First-principles data

Task: estimate the PET-MAD-S 1.6 (machine-learned potential) result for Al2Ga3N2As3 (space group I-4m2) (remark: without LO-TO splitting).
Answer: highest Γ-point phonon frequency 554 cm^-1

Q: What does r2SCAN+rVV10 shifted to the HSE06 gap give for Al2GaTlCl8 (space group P-3m1)?
A: The RI (long-wavelength limit) is 1.67, the clamped-ion dielectric permittivity ε(∞) is 2.79, the refractive index at 589 nm is 1.70, the long-wavelength refractive-index anisotropy is 0.056, the Δn(589 nm) is 0.062 and the Abbe number is 30.

Q: What does r2SCAN give for CsLiRuF6 (space group P312)?
A: The effective mass of holes in the a–b plane is 44 m₀.

Q: What does r2SCAN give for Ruddlesden–Popper Ru2Sr3O7 (space group Ccce)?
A: The average phonon wavenumber is 291 cm^-1, the Debye temperature from the mean phonon frequency is 559 K, the maximum phonon gap is 36 cm^-1, the ZPVE is 54.2 meV atom⁻¹ and the specific isochoric heat capacity cv at T = 298 K is 0.429 J g⁻¹ K⁻¹.

Task: estimate the r2SCAN result for MnY4N5 (space group Pmmn).
Answer: mass density 5.84 g/cc, E_compound − E_competing phases 37 meV atom⁻¹ and E_coh per atom 6.01 eV/atom

Task: estimate the r2SCAN+rVV10 result for Nb2PtSe4S2 (space group C2/m).
Answer: real dielectric function ε1(633 nm) 13 and ε″(633 nm) 6.9

Task: estimate the r2SCAN result for InAuAg (space group P4/nmm).
Answer: DOS at the Fermi level (SOC included) 0.35 per eV per atom

Task: estimate the r2SCAN+rVV10 result for Au3AgPt4Ni2 (space group C2/m).
Answer: shear modulus 56 GPa and Young modulus 153 GPa

Q: What does r2SCAN and r2SCAN+rVV10 give for Sn3As4 (space group P-43m) (remark: signs depend on the cell's orientation)?
A: The linear electrooptic coefficient r41 (ionic term) is 0.51 pm/V.

Task: estimate the SCAN+rVV10 result for ZnPdLaGe2 (space group I-4m2).
Answer: calculated bandgap energy 0.0 eV

Q: What does r2SCAN give for Ag3PS4 (space group Pmn21) (-3.6% strain along [010], no Poisson relaxation)?
A: The hole effective mass mh* harmonically averaged over directions is 1.082 m₀, the strain-induced change in total energy is 7.733 meV atom⁻¹ and the uniaxial stress (tension positive) is -3.161 GPa.

Task: estimate the HSE06 result for SnBaS2 (space group P21/c).
Answer: calculated bandgap energy 2.4 eV
When SnBaS2 (P21/c) is measured, the band gap is 2.4 eV (monoclinic).

Task: estimate the HSE06 result for Rb2Zn3RuF12 (space group R-3m).
Answer: calculated minimum direct band gap 2.64 eV

Task: estimate the r2SCAN+rVV10 with HSE06 band edges result for an orthorhombic GeAsSe(001)/HfO2(001) [Pbca] heterostructure.
Answer: valence band discontinuity ΔEv (positive if higher in GeAsSe) 2.04 eV and conduction band discontinuity ΔEc (positive if higher in GeAsSe) -1.69 eV

Q: What does r2SCAN give for amorphous Si0.65Ta0.35O1.5N0.45 (remark: a learned potential made the glass)?
A: The formation energy is -2.400 eV/atom.

Task: estimate the PBEsol+D3(BJ) result for Al3CuAg (space group I4mm).
Answer: N(E) within ~0.2 eV of EF 0.338 states/eV per atom